Computed values

1. CuEuBaSi3 (Fddd, orthorhombic): PBE+U cell volume V (96 atoms) 2280 Å³
2. Rh4Mg8B (Fd-3m, cubic): r²SCAN cell volume V (104 atoms) 1793 Å³
3. ZnGeN2 (P-6m2, hexagonal): vdW-DF cell volume V 58.85 Å³, number of atoms in the cell 4, volume per atom 14.71 Å³
4. AlB2-type MgB2 (P6/mmm): PBE+D3 cell volume V (3 atoms) 27.90 Å³
5. Ti2Tl2AsPSe10 (Cm, monoclinic): GGA-PBE cell volume V (Z = 2) 977.9 Å³
6. Ni3Au2Sb2 (Cm, monoclinic): MACE-MPA-0 (machine-learned potential) cell volume V 240.8 Å³, number of formula units Z 2
7. MnCd6O8 (Fm-3m, cubic): HSE cell volume V (60 atoms) 792.6 Å³, volume per atom 13.21 Å³
8. YVN2 (R-3m): BLYP cell volume V (hexagonal axes, 12 atoms) 140.4 Å³
9. HfTiZr2O8 (C222): vdW-DF-cx cell volume V 325.1 Å³, number of formula units Z 2
10. WC-type NbN: LAK cell volume V (Z = 1) 22.82 Å³
11. WMo2Se2Te4 (P-6m2): rVV10 cell volume V 228.9 Å³, number of formula units Z 1
12. hexagonal NiSe: r²SCAN cell volume V (4 atoms) 60.78 Å³, volume per atom 15.20 Å³
13. Ti3Mn5CaSr7O24 (Cm, monoclinic): r²SCAN+U cell volume V (Z = 2) 900.8 Å³
14. TaZr3N (Pm-3m, cubic): HSE cell volume V 90.20 Å³, number of atoms in the cell 5
15. SnPtMgLi (F-43m, cubic): vdW-DF-cx cell volume V (16 atoms) 272.9 Å³
16. MoBO3 (R-3c): r²SCAN cell volume V (hexagonal axes) 300.6 Å³, number of formula units Z 6